Calculated properties

r²SCAN run on In3SbTe2 in Immm, at 1.5 GPa finished: longest In bond length in the first coordination shell = 3.108 Å, relative volume variation = -2.780 %